First-principles data

[PBE] ordered Ba0.5Sr0.5Pd2As2 in No. 12, neutral As monovacancy (site 2 of 2), 30 atoms/cell: mean outward NN displacement Δr around the defect = 0.365 Å, greatest distance moved by any host atom = 0.580 Å
[PBEsol] Cd2HgS3 in No. 156, neutral S monovacancy (site 1 of 6), 36 atoms/cell: mean outward NN displacement Δr around the defect = -0.131 Å, greatest distance moved by any host atom = 0.979 Å
[PBEsol] Pt3PdSi4 in Pm, neutral Pt vacancy (site 1 of 3), 32-atom cell: mean outward NN displacement Δr around the defect = -0.104 Å, greatest distance moved by any host atom = 0.228 Å
[PBEsol] LaB6 (lanthanum hexaboride) in No. 221, neutral La monovacancy, 28 atoms/cell: mean outward NN displacement Δr around the defect = -0.009 Å, greatest distance moved by any host atom = 0.012 Å
[PBEsol] AlNTi2 in No. 63, neutral Al monovacancy, -0.5% biaxial strain in the (10-10) plane of the ordered structure, 32-atom supercell: mean outward NN displacement Δr around the defect = -0.011 Å, greatest distance moved by any host atom = 0.050 Å
[PBEsol] ScTaO4 (scandium tantalate) in No. 7, neutral Ta monovacancy, 24 atoms/cell: mean outward NN displacement Δr around the defect = -0.034 Å, greatest distance moved by any host atom = 1.030 Å
[PBE] WReO6 in P4/mmm, neutral Re vacancy, 32-atom cell: mean outward NN displacement Δr around the defect = 0.061 Å, greatest distance moved by any host atom = 0.223 Å
[PBEsol] Al4NiTi in No. 38, neutral antisite Al on the Ni sublattice, 36 atoms/cell: mean outward NN displacement Δr around the defect = 0.046 Å, greatest distance moved by any host atom = 0.159 Å
[PBE+D3(BJ)] ordered GaTe0.25Se0.75 in No. 156, neutral Se monovacancy (site 3 of 3), 32 atoms/cell: mean outward NN displacement Δr around the defect = -0.192 Å, greatest distance moved by any host atom = 0.194 Å
[rev-vdW-DF2] ordered WSe1.5Te0.5 in No. 156, neutral antisite Se on the W sublattice (next to 3 Se and 3 Te), 24 atoms/cell: mean outward NN displacement Δr around the defect = 0.195 Å, greatest distance moved by any host atom = 0.544 Å
[PBE] ordered Ge0.8Si0.2 in No. 12, neutral antisite Si on the Ge sublattice (site 3 of 4), 30 atoms/cell: mean outward NN displacement Δr around the defect = -0.045 Å, greatest distance moved by any host atom = 0.047 Å
[PBE+D3(BJ)] W2Mo2Se7Te in P3m1, neutral W-on-Mo antisite (next to 3 Se and 3 Te), 36-atom cell: mean outward NN displacement Δr around the defect = 0.006 Å, greatest distance moved by any host atom = 0.007 Å
[r²SCAN] CNNbZr in No. 160, neutral Nb monovacancy, 28 atoms/cell: mean outward NN displacement Δr around the defect = 0.098 Å, greatest distance moved by any host atom = 0.138 Å